BiGa₂S₄ in P4/nnc, temperature: 600, bands: hse06, doping: 19 by Boltzmann transport at a constant relaxation time (r2SCAN's bands fitted to HSE06's, without spin-orbit coupling) -> p-type Seebeck coefficient S (10¹⁹ cm⁻³, 600 K, CRTA) 516 μV/K, conductivity effective mass m*c for 10¹⁹ cm⁻³ p-type doping at 600 K 2.59 m_0, p-type complexity factor Nv*K* at 600 K and p = 10¹⁹ cm⁻³ 1.1, maximum p-type power factor at 600 K (τ = 10 fs) 16.9 μW/(cm K²), best-axis power factor S²σ at optimal hole doping at 600 K for a relaxation time of 10 fs 31.3 μW/(cm K²), p-type power factor anisotropy at 600 K (best-axis peak over worst-axis value at the same doping) 3.0